Simulation summary

At the DFT-r2SCAN level, Ti2ON2 in P1, No. 1 shows a number of electrons in occupied 3d states per Ti atom of 2.1, a Ti 3d-band center vs. VBM (occupied states) of -3.31 eV, a number of electrons in occupied 2p states per O atom of 4.9, an O 2p-band center vs. VBM (occupied states) of -4.08 eV, a number of electrons in occupied 2p states per N atom of 4.1 and a N 2p-band center vs. VBM (occupied states) of -2.57 eV.
At the DFT-r2SCAN level, PtCo5 in P-62m, No. 189 shows a number of electrons in occupied 3d states per Co atom of 7.7, an occupied Co 3d band centre relative to E_F of -2.68 eV, a number of electrons in occupied 5d states per Pt atom of 9.0 and an occupied Pt 5d band centre relative to E_F of -4.37 eV.
According to DFT-r2SCAN, CeRb2Cs3F9 in P-3m1, No. 164 has a number of electrons in occupied 4f states per Ce atom of 0.8, a Ce 4f-band center vs. VBM (occupied states) of -2.38 eV, a number of electrons in occupied 2p states per F atom of 5.6 and a F 2p-band center vs. VBM (occupied states) of -1.75 eV.
At the r2SCAN+U level, FeLa3O6 in Cmc2_1, No. 36 shows a number of electrons in occupied 5d states per La atom of 1.1, a La 5d-band center vs. VBM (occupied states) of -2.22 eV, a number of electrons in occupied 4f states per La atom of 0.2, a La 4f-band center vs. VBM (occupied states) of -1.33 eV, a number of electrons in occupied 3d states per Fe atom of 5.7 and a Fe 3d-band center vs. VBM (occupied states) of -4.84 eV.
According to DFT-r2SCAN, MnScAlS4 in Imma has a number of electrons in occupied 3d states per Mn atom of 5.3, a Mn 3d-band center vs. VBM (occupied states) of -2.91 eV, a number of electrons in occupied 3d states per Sc atom of 1.6, a number of electrons in occupied 3p states per Al atom of 1.6, a number of electrons in occupied 3p states per S atom of 4.9 and a S 3p-band center vs. VBM (occupied states) of -3.35 eV.
According to r2SCAN+U+rVV10, MnGa2Br4Cl4 in C2/m has a number of electrons in occupied 3d states per Mn atom of 5.2, a Mn 3d-band center vs. VBM (occupied states) of -2.89 eV, a number of electrons in occupied 4s states per Ga atom of 0.9, a Ga 4s-band center vs. VBM (occupied states) of -7.63 eV, a number of electrons in occupied 4p states per Ga atom of 1.6 and a number of electrons in occupied 4p states per Br atom of 5.3.
At the DFT-r2SCAN level, In2AuSr in Cmcm, No. 63 shows a number of electrons in occupied 5d states per Au atom of 9.6, an occupied Au 5d band centre relative to E_F of -4.95 eV, a number of electrons in occupied 5s states per In atom of 1.3, an occupied In 5s band centre relative to E_F of -5.52 eV, a number of electrons in occupied 5p states per In atom of 2.4 and an occupied In 5p band centre relative to E_F of -2.64 eV.
At the DFT-r2SCAN level, AlRb2H2F3 in Cmmm, No. 65 shows a number of electrons in occupied 4p states per Rb atom of 6.0, a Rb 4p-band center vs. VBM (occupied states) of -9.33 eV, a number of electrons in occupied 3p states per Al atom of 1.0, an Al 3p-band center vs. VBM (occupied states) of -2.94 eV, a number of electrons in occupied 1s states per H atom of 1.4 and a H 1s-band center vs. VBM (occupied states) of -0.59 eV.
At the DFT-r2SCAN level, Ga3RuNb2 in P6_3/mmc, No. 194 shows a number of electrons in occupied 4p states per Ga atom of 2.2 and an occupied Ga 4p band centre relative to E_F of -4.02 eV.
At the DFT-r2SCAN level, Hf15In4Al in P4/mmm shows a number of electrons in occupied 3p states per Al atom of 2.4 and an occupied Al 3p band centre relative to E_F of -2.63 eV.
At the DFT-r2SCAN level, PtAsS in P2_13, No. 198 shows a number of electrons in occupied 5d states per Pt atom of 8.7, an occupied Pt 5d band centre relative to E_F of -4.37 eV, a number of electrons in occupied 4s states per As atom of 1.8, an occupied As 4s band centre relative to E_F of -11.80 eV, a number of electrons in occupied 4p states per As atom of 3.1 and an occupied As 4p band centre relative to E_F of -5.06 eV.
According to DFT-r2SCAN, Sr2Mg4Pt3 in P-62m has a number of electrons in occupied 5d states per Pt atom of 9.6 and an occupied Pt 5d band centre relative to E_F of -3.07 eV.
According to DFT-r2SCAN, Sc4GaC2Bi in P-6m2, No. 187 has a number of electrons in occupied 3d states per Sc atom of 1.7, a number of electrons in occupied 4s states per Ga atom of 1.4, an occupied Ga 4s band centre relative to E_F of -5.48 eV, a number of electrons in occupied 4p states per Ga atom of 2.3, an occupied Ga 4p band centre relative to E_F of -1.51 eV and a number of electrons in occupied 2p states per C atom of 3.5.
According to DFT-r2SCAN, La2Co2Ag in Cmmm has a number of electrons in occupied 4d states per Ag atom of 9.8 and an occupied Ag 4d band centre relative to E_F of -4.90 eV.
According to DFT-r2SCAN, Pt6RhSb in P4/mmm, No. 123 has a number of electrons in occupied 4d states per Rh atom of 8.1, an occupied Rh 4d band centre relative to E_F of -2.71 eV, a number of electrons in occupied 5d states per Pt atom of 9.0, an occupied Pt 5d band centre relative to E_F of -3.49 eV, a number of electrons in occupied 5s states per Sb atom of 1.6 and an occupied Sb 5s band centre relative to E_F of -10.52 eV.
At the r2SCAN+U level, NaLiFePO4F in Pnma, No. 62 shows a number of electrons in occupied 2p states per F atom of 5.8 and a F 2p-band center vs. VBM (occupied states) of -5.44 eV.
According to DFT-r2SCAN, NbFeRbS3 in P2_1/m, No. 11 has a number of electrons in occupied 4p states per Rb atom of 6.0, a Rb 4p-band center vs. VBM (occupied states) of -11.87 eV, a number of electrons in occupied 3d states per Fe atom of 6.6, a Fe 3d-band center vs. VBM (occupied states) of -2.85 eV, a number of electrons in occupied 4d states per Nb atom of 4.0 and a number of electrons in occupied 3p states per S atom of 4.7.
At the DFT-r2SCAN level, PdRh2Sb in P4/mmm, No. 123 shows a number of electrons in occupied 4d states per Rh atom of 8.4, an occupied Rh 4d band centre relative to E_F of -2.47 eV, a number of electrons in occupied 4d states per Pd atom of 9.2, an occupied Pd 4d band centre relative to E_F of -3.40 eV, a number of electrons in occupied 5s states per Sb atom of 1.6 and an occupied Sb 5s band centre relative to E_F of -10.20 eV.
At the DFT-r2SCAN level, Ba2GeS3F2 in Pnma, No. 62 shows a number of electrons in occupied 3p states per S atom of 4.8, a S 3p-band center vs. VBM (occupied states) of -1.42 eV, a number of electrons in occupied 2p states per F atom of 5.8 and a F 2p-band center vs. VBM (occupied states) of -3.58 eV.
At the DFT-r2SCAN level, AgSbF7 in Pnma shows a number of electrons in occupied 2p states per F atom of 5.6 and a F 2p-band center vs. VBM (occupied states) of -2.80 eV.
According to DFT-r2SCAN, Al2Au8Sc in C2/m, No. 12 has a number of electrons in occupied 3d states per Sc atom of 1.9, an occupied Sc 3d band centre relative to E_F of -3.18 eV, a number of electrons in occupied 5d states per Au atom of 9.7, an occupied Au 5d band centre relative to E_F of -5.30 eV, a number of electrons in occupied 3p states per Al atom of 2.5 and an occupied Al 3p band centre relative to E_F of -4.82 eV.
At the DFT-r2SCAN level, AcLaK2O4 in P2/m, No. 10 shows a number of electrons in occupied 6d states per Ac atom of 1.1, an Ac 6d-band center vs. VBM (occupied states) of -1.49 eV, a number of electrons in occupied 5f states per Ac atom of 0.5, an Ac 5f-band center vs. VBM (occupied states) of -0.95 eV, a number of electrons in occupied 2p states per O atom of 4.9 and an O 2p-band center vs. VBM (occupied states) of -1.05 eV.
At the DFT-r2SCAN level, Ga3Ta2Zr3 in P6_3/mcm, No. 193 shows a number of electrons in occupied 4d states per Zr atom of 3.0, an occupied Zr 4d band centre relative to E_F of -1.41 eV, a number of electrons in occupied 5d states per Ta atom of 4.0, an occupied Ta 5d band centre relative to E_F of -1.76 eV, a number of electrons in occupied 4s states per Ga atom of 1.1 and an occupied Ga 4s band centre relative to E_F of -6.56 eV.
According to DFT-r2SCAN, GaFe2La in Pmma, No. 51 has a number of electrons in occupied 4s states per Ga atom of 1.3, an occupied Ga 4s band centre relative to E_F of -6.50 eV, a number of electrons in occupied 4p states per Ga atom of 2.3 and an occupied Ga 4p band centre relative to E_F of -2.20 eV.